First-principles data

With r2SCAN, we obtain for orthorhombic HfP2 [Pnma] an rms vibrational amplitude of Hf in the a direction at 298 K of 0.059 angstrom, a b-axis RMS displacement of Hf at 298 K of 0.058 angstrom, a √⟨u_c²⟩ of Hf at 298 K of 0.057 angstrom, an rms vibrational amplitude of P in the a direction at 298 K of 0.070 angstrom, a b-axis RMS displacement of P at 298 K of 0.069 angstrom and a √⟨u_c²⟩ of P at 298 K of 0.064 angstrom.